At the r2SCAN+rVV10 level, Ru(CO)3(BF4)2·3H2O [R-3] shows a conventional cell volume (hexagonal axes) of 1618 Å³ and a number of formula units Z of 6.
According to r2SCAN+rVV10, Cu2Na2SeTe [P4mm] has a conventional cell volume (6 atoms) of 121.5 Å³.
According to DFT-r2SCAN, GeSi8C [R3m] has a conventional cell volume (hexagonal axes) of 552.9 Å³ and a number of formula units Z of 3.
At the GFN1-xTB (tight binding) level, Pt2SSe3 [Pm] (remark: doubtful: it relaxed to a cell whose proportions differ from the given one's by over 8%) shows a conventional cell volume of 114.5 Å³, a number of formula units Z of 1 and a volume per atom of 19.08 Å³.
According to r2SCAN+rVV10, GaCu2Ba [R-3m] has a conventional cell volume (hexagonal axes, 12 atoms) of 265.0 Å³.
At the DFT-PBE level, pyrochlore Cd2Sb2O7 shows a conventional cell volume (Z = 8) of 1140 Å³.
At the r2SCAN+SOC level, AlAuNb [I4mm] shows a conventional cell volume (6 atoms) of 98.99 Å³.
According to PET-MAD-S 1.6 (machine-learned potential), Cu2C2N2SeS [Pm] has a conventional cell volume of 144.9 Å³ and a number of formula units Z of 1.
At the r2SCAN+rVV10 level, C20H10ClFN2O [P-1] shows a conventional cell volume (Z = 2) of 716.1 Å³.
At the DFT-PBEsol level, Cd4S2SeTe [I-42m] shows a conventional cell volume of 890.7 Å³ and a number of formula units Z of 4.
At the r2SCAN+U level, ReTi2Sr3O9 [P-3m1] shows a conventional cell volume of 182.4 Å³, a number of atoms in the cell of 15 and a volume per atom of 12.16 Å³.
At the DFT-r2SCAN level, Lu4AsTe3 [Cmmm] shows a conventional cell volume of 423.4 Å³ and a number of formula units Z of 2.
At the DFT-r2SCAN level, Al2Zn9Ca [I4_1/amd] shows a conventional cell volume of 769.0 Å³ and a number of atoms in the cell of 48.
According to DFT-PBEsol, Ir2LaSi2 [I4/mmm] has a conventional cell volume of 172.4 Å³ and a number of formula units Z of 2.
According to r2SCAN-L, AlPt3 [P-6m2] has a conventional cell volume of 61.24 Å³ and a number of formula units Z of 1.
According to EAM (force field), Cu7Ag [P-6m2] has a conventional cell volume (Z = 1) of 111.6 Å³.
At the DFT-PBEsol level, wurtzite ZnS [P6_3mc] shows a conventional cell volume (4 atoms) of 76.90 Å³ and a volume per atom of 19.22 Å³.
At the r2SCAN+rVV10 level, NaCl-type CaTe shows a conventional cell volume (Z = 4) of 255.8 Å³.
At the r2SCAN+rVV10 level, CaH3SBr3 [Cm] shows a conventional cell volume (Z = 4) of 687.4 Å³.
At the PET-OMAD-S (machine-learned potential) level, AlScN2 [P4/mmm] shows a conventional cell volume of 39.65 Å³, a number of formula units Z of 1 and a volume per atom of 9.913 Å³.
At the DFT-r2SCAN level, Ti2SrBaO6 [P4/mmm] shows a conventional cell volume of 123.8 Å³, a number of atoms in the cell of 10 and a volume per atom of 12.38 Å³.
At the EAM (force field) level, Pd6Cu [C2/m] shows a conventional cell volume of 201.3 Å³ and a number of formula units Z of 2.
According to PET-OMat-S (machine-learned potential), Nb2Mo4RuPt [Pmmm] has a conventional cell volume (Z = 1) of 129.2 Å³.
According to MACE-MPA-0 (machine-learned potential), La3FeAl2O9 [Cmmm] has a conventional cell volume of 344.1 Å³ and a number of formula units Z of 2.